* zinc-blende tin carbide (F-43m), (110) facet, d_slab = 9.0 Å, hydrogen termination: HSE06@PBE CBM depth below vacuum 2.5 eV
* Al6C3SeS2 (P31m), (10-10) facet, 10.4-Å-thick slab: HSEsol CBM depth below vacuum 3.0 eV
* Janus SnSSe (P3m1), two-dimensional crystal, 3 ML: r2SCAN+D3(BJ) (remark: doubtful) CBM depth below vacuum 5.7 eV
* WS2 (tungsten disulfide), two-dimensional crystal, biaxial strain ε_∥ = -1%: DFT (PBE) CBM depth below vacuum 3.7 eV